* MoGe [Pnma]: r²SCAN volume of the conventional unit cell (Z = 4) 129.0 Å³